Computed values

r2SCAN meta-GGA run on cinnabar-type HgSe (space group P3121) finished: cell volume V = 167.1 Å³, number of formula units Z = 3, volume per atom = 27.85 Å³